Simulation summary

formula	space group	theory	result
trigonal Pt3Ag2	P-3m1, no. 164	DFT-r2SCAN	cell volume 79.50 Å³; number of formula units Z 1
RbAg3Te2	P-1	r2SCAN+rVV10	cell volume (Z = 2) 336.8 Å³
monoclinic ScIn3O3	Cm, no. 8	DFT-r2SCAN	cell volume 505.7 Å³; number of atoms in the cell 28
orthorhombic RbScCo2F10	Pmma, no. 51	PBE+U	cell volume (28 atoms) 378.6 Å³
triclinic Ga2Al2TeSe5	P1, no. 1	DFT-HSE06	cell volume 262.7 Å³; number of atoms in the cell 10
monoclinic NiMnO3	C2/m, no. 12	r2SCAN+U	cell volume 206.8 Å³; number of atoms in the cell 20
BaCu2S2	Pnma	DFT-r2SCAN	cell volume 385.0 Å³; number of atoms in the cell 20
cubic strontium nickel tungstate	Fm-3m, no. 225	DFT-PBEsol	cell volume 481.8 Å³; number of formula units Z 4
rhombohedral AlGeSe	R-3m, no. 166	r2SCAN+D3(BJ)	cell volume (hexagonal axes, Z = 6) 433.5 Å³; volume per atom 24.09 Å³
Sc3PtAu2	P4/mmm	DFT-PBEsol	cell volume 110.2 Å³; number of formula units Z 1
Ni4AuGa	C2/m	DFT-r2SCAN	cell volume 145.3 Å³; number of formula units Z 2
trigonal Sc2Ge2Se5	P-3m1, no. 164	DFT (LDA)	cell volume 197.6 Å³; number of atoms in the cell 9
1T-lithium titanium disulfide	-	r2SCAN+rVV10	cell volume 62.68 Å³; number of formula units Z 1; volume per atom 15.67 Å³
rhombohedral Pd3Tl2TeS	R3m, no. 160	DFT-r2SCAN	cell volume (hexagonal axes, Z = 3) 454.9 Å³
rhombohedral Hf2VAl3	R-3m, no. 166	DFT-r2SCAN	cell volume (hexagonal axes, 18 atoms) 312.1 Å³
CuGaSe2	P3m1	HSEsol	cell volume 86.35 Å³; number of atoms in the cell 4
orthorhombic Ba5Nb2O10	C222_1, no. 20	DFT-r2SCAN	cell volume (Z = 4) 1170 Å³
hexagonal Mg2TeS	P6_3/mmc, no. 194	r2SCAN+rVV10	cell volume 172.9 Å³; number of formula units Z 2
orthorhombic CdZnO2	Pmc2_1, no. 26	MACE-MPA-0 (machine-learned potential)	cell volume 116.2 Å³; number of formula units Z 2
tetragonal In4Sn2TeS	I-4, no. 82	DFT-r2SCAN	cell volume (16 atoms) 540.0 Å³; volume per atom 33.75 Å³
orthorhombic AgSbSe	Pnma, no. 62	r2SCAN+rVV10	cell volume (Z = 4) 346.6 Å³
monoclinic Cu2CdSiO2Te2	C2, no. 5	DFT-PBEsol	cell volume 301.6 Å³; number of atoms in the cell 16
orthorhombic CsZr12Si12Sb8Te4	Fmmm, no. 69	r2SCAN+rVV10	cell volume (148 atoms) 3551 Å³; volume per atom 23.99 Å³
Ca2P2Se6	R-3	r2SCAN+rVV10	cell volume (hexagonal axes) 803.7 Å³; number of atoms in the cell 30